Computed values

crystal & symmetry & theory & remark & result \\
\hline
monoclinic HfTaWMo & Pm & PET-OMat-S (machine-learned potential) & - & unit cell volume 70.86 Å³; number of atoms in the cell 4 \\
monoclinic Cu$_{4}$SnSiS$_{6}$ & Cm & r²SCAN & - & cell volume (24 atoms) 448.9 Å³ \\
Nb11Mo & Cmmm & r²SCAN+D3(BJ)-ATM & - & volume of the conventional unit cell (24 atoms) 422.4 Å³ \\
BiSbTe3 & P2/m & PBE+D3 & - & unit cell volume 343.7 Å³; number of atoms in the cell 10; volume per atom 34.37 Å³ \\
R-MnO$_{2}$ & - & PET-OMat-S (machine-learned potential) & not the ground state & volume of the unit cell 127.0 Å³; number of formula units Z 4 \\
orthorhombic CdHgZnTe$_{3}$ & Pmm2 & Stillinger-Weber (force field) & - & conventional cell volume 382.8 Å³; number of atoms in the cell 12 \\
Sr(NO3)2 & Pa-3 & HSEsol & - & unit cell volume 459.7 Å³; number of formula units Z 4 \\
Nb4SiC5 & R3m & r²SCAN+rVV10 & - & volume of the conventional unit cell (hexagonal axes, 30 atoms) 378.4 Å³ \\